Calculated properties

According to DFT (r2SCAN), Al1 Pt2 Zn1 (P4/mmm) has an energy above the convex hull of 16 meV per atom, an E_coh per atom of 4.97 eV atom⁻¹, a DOS(EF) of 0.22 per eV per atom, a bare Sommerfeld coefficient of 2.04 mJ/(mol K²), a density ρ of 14.05 g/cm^3 and a formation energy with SOC of -0.829 eV atom⁻¹.
According to DFT (r2SCAN), Ca3 Gd2 O14 Sb3 (C2/m) has an energy above the convex hull of 41 meV per atom, an E_coh per atom of 5.39 eV atom⁻¹, a DOS(EF) of 0.32 per eV per atom, a bare Sommerfeld coefficient of 16.7 mJ/(mol K²), a density ρ of 5.87 g/cm^3 and a formation energy with SOC of -2.584 eV atom⁻¹.
At the DFT (r2SCAN) level, Dy1 Mn2 (Cmcm) shows an energy above the convex hull of 12 meV per atom, a DOS(EF) of 0.80 per eV per atom, a bare Sommerfeld coefficient of 5.67 mJ/(mol K²), a density ρ of 7.77 g/cm^3 and a total magnetic moment μ_tot excluding 4f electrons of 0.03 μB per formula unit.
According to DFT (r2SCAN), Co1 In2 Y6 (Fm-3m) has an energy above the convex hull of 104 meV per atom, an E_coh per atom of 4.09 eV atom⁻¹, a DOS(EF) of 0.77 per eV per atom, a bare Sommerfeld coefficient of 16.29 mJ/(mol K²) and a density ρ of 5.38 g/cm^3.
According to DFT (r2SCAN), Zr5Rh (Cmmm) has an energy above the convex hull of 48 meV per atom, an E_coh per atom of 5.90 eV atom⁻¹, a DOS(EF) of 1.20 per eV per atom, a bare Sommerfeld coefficient of 16.98 mJ/(mol K²) and a density ρ of 7.28 g/cm^3.
According to DFT (r2SCAN), Au2 Nb2 Ta3 (P-1) has an energy above the convex hull of 96 meV per atom, an E_coh per atom of 6.27 eV atom⁻¹, a DOS(EF) of 0.75 per eV per atom, a bare Sommerfeld coefficient of 12.46 mJ/(mol K²), a density ρ of 15.09 g/cm^3 and a formation energy with SOC of -0.065 eV atom⁻¹.
At the DFT (r2SCAN) level, Ga1 Rh3 Y2 (R-3m) shows an energy above the convex hull of 0.0 meV per atom, an E_coh per atom of 5.47 eV atom⁻¹, a DOS(EF) of 0.45 per eV per atom, a bare Sommerfeld coefficient of 6.42 mJ/(mol K²) and a density ρ of 8.68 g/cm^3.
At the DFT (r2SCAN) level, Ag1 Ni9 Ta2 (P4/mmm) shows an energy above the convex hull of 71 meV per atom, an E_coh per atom of 5.21 eV atom⁻¹, a DOS(EF) of 0.26 per eV per atom, a bare Sommerfeld coefficient of 7.2 mJ/(mol K²), a density ρ of 11.48 g/cm^3 and a formation energy with SOC of -0.161 eV atom⁻¹.
At the DFT (r2SCAN) level, B1 Rh4 Y2 Zn2 (I4/mmm) shows an energy above the convex hull of 37 meV per atom, an E_coh per atom of 5.06 eV atom⁻¹, a DOS(EF) of 0.44 per eV per atom, a bare Sommerfeld coefficient of 9.27 mJ/(mol K²) and a density ρ of 8.69 g/cm^3.
At the DFT (r2SCAN) level, Sn1 Ti5 Zn2 (I4/mmm) shows an energy above the convex hull of 25 meV per atom, an E_coh per atom of 3.98 eV atom⁻¹, a DOS(EF) of 0.64 per eV per atom, a bare Sommerfeld coefficient of 12.08 mJ/(mol K²), a density ρ of 6.04 g/cm^3 and a formation energy with SOC of -0.278 eV atom⁻¹.
At the DFT (r2SCAN) level, Al1 Ni2 Sr1 (P63/mmc) shows an energy above the convex hull of 66 meV per atom, an E_coh per atom of 3.99 eV atom⁻¹, a DOS(EF) of 0.57 per eV per atom, a bare Sommerfeld coefficient of 5.40 mJ/(mol K²) and a density ρ of 4.88 g/cm^3.
At the r²SCAN+rVV10 level, Ge1 Se1 Y2 (R-3m) shows an energy above the convex hull of 19 meV per atom, an E_coh per atom of 5.51 eV atom⁻¹, a DOS(EF) of 0.13 per eV per atom, a bare Sommerfeld coefficient of 1.28 mJ/(mol K²) and a density ρ of 5.51 g/cm^3.
According to DFT (r2SCAN), HfNb2C3 (P-3m1) has an energy above the convex hull of 0.0 meV per atom, an E_coh per atom of 7.81 eV atom⁻¹, a DOS(EF) of 0.26 per eV per atom, a bare Sommerfeld coefficient of 3.60 mJ/(mol K²), a density ρ of 9.52 g/cm^3 and a formation energy with SOC of -0.803 eV atom⁻¹.
At the DFT (r2SCAN) level, In2 Pd9 Sc1 (P4/mmm) shows an energy above the convex hull of 13 meV per atom, an E_coh per atom of 4.42 eV atom⁻¹, a DOS(EF) of 0.69 per eV per atom, a bare Sommerfeld coefficient of 19.6 mJ/(mol K²) and a density ρ of 10.73 g/cm^3.
According to DFT (r2SCAN), Fe3GaSi2 (P6/mmm) has an energy above the convex hull of 15 meV per atom, an E_coh per atom of 4.57 eV atom⁻¹, a DOS(EF) of 0.26 per eV per atom, a bare Sommerfeld coefficient of 3.66 mJ/(mol K²) and a density ρ of 6.01 g/cm^3.
At the DFT (r2SCAN) level, In1 Rh3 V2 (P4/mmm) shows an energy above the convex hull of 38 meV per atom, an E_coh per atom of 5.11 eV atom⁻¹, a DOS(EF) of 0.60 per eV per atom, a bare Sommerfeld coefficient of 8.58 mJ/(mol K²) and a density ρ of 9.96 g/cm^3.